crystal; space group; functional; result
LiPd2Sb; Fm-3m; r²SCAN; "conventional cell volume (Z = 4) 253.3 Å³; volume per atom 15.83 Å³"
Ca3MgAg2; P4/mmm; HSE; "conventional cell volume 168.8 Å³; number of atoms in the cell 6"
Hg2ZnAs2; P212121; r²SCAN+rVV10; "conventional cell volume 489.8 Å³; number of formula units Z 4; volume per atom 24.49 Å³"
Ni3InSnSe2; R-3m; r²SCAN; "conventional cell volume (hexagonal axes) 358.9 Å³; number of atoms in the cell 21"
HfRuGa5; P4/mmm; r²SCAN; "conventional cell volume 116.8 Å³; number of formula units Z 1"
InGaSe2; R3m; LDA; "conventional cell volume (hexagonal axes) 309.3 Å³; number of formula units Z 3"
La2ReC; P4/mbm; r²SCAN; "conventional cell volume 216.3 Å³; number of atoms in the cell 8; volume per atom 27.04 Å³"
LaAlSe2; Pmn2_1; PET-OMat-S (machine-learned potential); conventional cell volume (8 atoms) 196.8 Å³